{"compound": "β-Zr2N2S", "system": "substitutional arsenic impurity at the sulfur site (As_{S}), 12.5% As", "method": "DFT-r2SCAN", "remark": "doubtful", "net spin moment of the cell [μB]": 0.438, "largest spin moment on one atom [μB]": 0.143}
{"compound": "monoclinic ordered WS1.25Se0.75", "space_group": "Pm", "system": "substitutional indium impurity at the tungsten site (In_{W}) (site 3 of 4), 12.5% In", "method": "DFT (LDA)", "remark": "doubtful: the moment doesn't fit the electron count, so bands are partly filled on this k-mesh", "net spin moment of the cell [μB]": 0.712, "largest spin moment on one atom [μB]": 0.075}
{"compound": "stannite CZTSe", "system": "substitutional iodine impurity at the selenium site (I_{Se}), 1 in 20", "method": "DFT-PBE", "remark": "doubtful", "net spin moment of the cell [μB]": 0.237, "largest spin moment on one atom [μB]": 0.025}
{"compound": "monoclinic Na2FeCoF6", "space_group": "C2/m", "system": "neutral sodium vacancy (V_{Na}), 30-atom cell", "method": "DFT (LDA)", "net spin moment of the cell [μB]": 22, "largest spin moment on one atom [μB]": 3.825}
{"compound": "MgZn2O3", "space_group": "Pmm2", "system": "Ag substituting for Zn (site 3 of 3), 6.25% Ag", "method": "DFT-PBEsol", "net spin moment of the cell [μB]": 1, "largest spin moment on one atom [μB]": 0.267}
{"compound": "hexagonal Tl3Cl2I", "space_group": "P-6m2", "system": "neutral iodine vacancy (V_{I}), 24-atom cell", "method": "DFT-PBEsol", "remark": "doubtful", "net spin moment of the cell [μB]": 0.108, "largest spin moment on one atom [μB]": 0.013}
{"compound": "trigonal BeZnSe2", "space_group": "P3m1", "system": "substitutional bromine impurity at the selenium site (Br_{Se}) (next to 3 Be and 1 Zn), 1 in 18", "method": "DFT-PBE", "remark": "doubtful", "net spin moment of the cell [μB]": 0.201, "largest spin moment on one atom [μB]": 0.009}
{"compound": "orthorhombic Al8As7Bi", "space_group": "Pmm2", "system": "neutral aluminum-on-arsenic antisite defect (Al_{As}) (site 3 of 5), 32-atom cell", "method": "DFT-HSE06", "remark": "doubtful", "net spin moment of the cell [μB]": 0.000}
{"compound": "cubic BZO", "system": "substitutional vanadium impurity at the zirconium site, 1 in 8", "method": "DFT-PBE", "net spin moment of the cell [μB]": 1, "largest spin moment on one atom [μB]": 1.026}
{"compound": "hexagonal ordered W0.25Mo0.75Se2", "space_group": "P-6m2", "system": "substitutional indium impurity at the molybdenum site (In_{Mo}) (site 1 of 2), 1 in 9", "method": "rev-vdW-DF2", "remark": "doubtful: the moment doesn't fit the electron count, so bands are partly filled on this k-mesh", "net spin moment of the cell [μB]": 0.719, "largest spin moment on one atom [μB]": 0.200}
{"compound": "Zn2SSe", "space_group": "P3m1", "system": "Al substituting for Zn (next to 1 S and 3 Se), 1 in 18", "method": "BLYP", "remark": "doubtful", "net spin moment of the cell [μB]": 0.000, "largest spin moment on one atom [μB]": 0.000}
{"compound": "Na4HgP2", "space_group": "R-3m", "system": "Ge substituting for P, 1 in 8", "method": "DFT (LDA)", "remark": "doubtful: the moment doesn't fit the electron count, so bands are partly filled on this k-mesh", "net spin moment of the cell [μB]": 0.687, "largest spin moment on one atom [μB]": 0.140}
{"compound": "orthorhombic strontium orthotitanate", "space_group": "Fmmm", "system": "neutral titanium vacancy (V_{Ti}), under -2% of biaxial strain in the (110) plane (on the ordered crystal's own axes), 35-atom cell", "method": "SCAN", "net spin moment of the cell [μB]": 4, "largest spin moment on one atom [μB]": 0.679}
{"compound": "SnGe2Si3N8", "space_group": "Pm", "system": "neutral N vacancy (site 8 of 8), 28-atom cell", "method": "DFT-r2SCAN", "remark": "doubtful", "net spin moment of the cell [μB]": 0.500, "largest spin moment on one atom [μB]": 0.057}
{"compound": "cubic Na3SbO3", "space_group": "I-43m", "system": "neutral antimony vacancy (V_{Sb}), 28-atom cell", "method": "DFT-PBEsol", "net spin moment of the cell [μB]": 3, "largest spin moment on one atom [μB]": 0.577}
{"compound": "LiMgVO4", "space_group": "Cmcm", "system": "neutral Mg-on-V antisite, 28-atom cell", "method": "DFT-PBEsol", "remark": "doubtful", "net spin moment of the cell [μB]": 1.008}
{"compound": "monoclinic GaAl5N6", "space_group": "Cm", "system": "substitutional carbon impurity at the nitrogen site (C_{N}) (site 1 of 6), 8.33% C", "method": "DFT (LDA)", "net spin moment of the cell [μB]": 1, "largest spin moment on one atom [μB]": 0.538}
{"compound": "W3MoO12", "space_group": "P4", "system": "Ta substituting for W (site 1 of 3), 1 in 6", "method": "DFT-PBEsol", "remark": "doubtful", "net spin moment of the cell [μB]": 0.478, "largest spin moment on one atom [μB]": 0.043}
{"compound": "trigonal In3GaAl2As6", "space_group": "P3m1", "system": "neutral gallium-on-arsenic antisite defect (Ga_{As}) (site 2 of 6), 36-atom cell", "method": "DFT-PBE", "remark": "doubtful: the moment doesn't fit the electron count, so bands are partly filled on this k-mesh", "net spin moment of the cell [μB]": 0.662, "largest spin moment on one atom [μB]": 0.191}
{"compound": "monoclinic ordered MgGa0.5Al1.5O4", "space_group": "C2/m", "system": "neutral aluminum vacancy (V_{Al}) (4-fold site), 28-atom cell", "method": "DFT-PBE", "net spin moment of the cell [μB]": 3.001, "largest spin moment on one atom [μB]": 0.688}
{"compound": "monoclinic YScTa2O8", "space_group": "P2", "system": "neutral tantalum vacancy (V_{Ta}) (site 2 of 2), 24-atom cell", "method": "DFT (LDA)", "net spin moment of the cell [μB]": 4.999, "largest spin moment on one atom [μB]": 0.931}
{"compound": "rhombohedral Fe2S3O12", "space_group": "R-3", "system": "substitutional cobalt impurity at the iron site (Co_{Fe}) (site 2 of 2), 1 in 4", "method": "DFT-PBEsol", "net spin moment of the cell [μB]": 19, "largest spin moment on one atom [μB]": 4.045}
{"compound": "wurtzite zinc sulphide", "system": "substitutional iron impurity at the zinc site (Fe_{Zn}), 25% Fe", "method": "TPSS", "net spin moment of the cell [μB]": 4, "largest spin moment on one atom [μB]": 3.340}
{"compound": "MnBiSbTe4", "system": "neutral tellurium vacancy (V_{Te}) (next to 3 Sb) in a sheet, 28-atom cell", "method": "DFT-PBEsol", "remark": "doubtful: the moment doesn't fit the electron count, so bands are partly filled on this k-mesh", "net spin moment of the cell [μB]": 19.56, "largest spin moment on one atom [μB]": 4.016}
{"compound": "Li2TaNbO6", "space_group": "R3", "system": "Co substituting for Li (site 1 of 2), 1 in 8", "method": "DFT-PBEsol", "net spin moment of the cell [μB]": 2, "largest spin moment on one atom [μB]": 1.950}
{"compound": "Al4P3Sb", "space_group": "R3m", "system": "Ge substituting for P (site 1 of 3), 1 in 12", "method": "DFT-PBEsol", "remark": "doubtful: the moment doesn't fit the electron count, so bands are partly filled on this k-mesh", "net spin moment of the cell [μB]": 0.553, "largest spin moment on one atom [μB]": 0.052}
{"compound": "orthorhombic ordered Sn0.75Si0.25O2", "space_group": "Cmmm", "system": "substitutional nitrogen impurity at the oxygen site (N_{O}) (next to 1 Si and 2 Sn), 1 in 16", "method": "revPBE+D3(BJ)", "net spin moment of the cell [μB]": 1, "largest spin moment on one atom [μB]": 0.309}
{"compound": "tetragonal HfZrTiGeO8", "space_group": "I-4", "system": "neutral hydrogen at an interstitial site (H_{i}), 24-atom cell", "method": "DFT-r2SCAN", "remark": "doubtful", "net spin moment of the cell [μB]": 0.046, "largest spin moment on one atom [μB]": 0.455}
{"compound": "perovskite potassium magnesium trifluoride", "system": "neutral magnesium vacancy (V_{Mg}), 40-atom cell", "method": "DFT-PBE", "net spin moment of the cell [μB]": 1.98, "largest spin moment on one atom [μB]": 0.159}
{"compound": "molybdenum diselenide", "system": "substitutional vanadium impurity at the molybdenum site in a sheet, 14.3% V", "method": "SCAN", "net spin moment of the cell [μB]": 1, "largest spin moment on one atom [μB]": 0.637}
{"compound": "trigonal Ir3Co7", "space_group": "P3m1", "system": "substitutional nickel impurity at the cobalt site (Ni_{Co}) (site 6 of 7), 4.76% Ni", "method": "optB88-vdW", "remark": "doubtful: differences from other cells or methods may come from unequal k-meshes, smearings or other settings", "net spin moment of the cell [μB]": 33.06}
{"compound": "cotunnite-type CaH2", "space_group": "Pnma", "system": "neutral H vacancy (11-fold site), 24-atom cell", "method": "DFT-PBEsol", "remark": "doubtful", "net spin moment of the cell [μB]": 1, "largest spin moment on one atom [μB]": 0.048}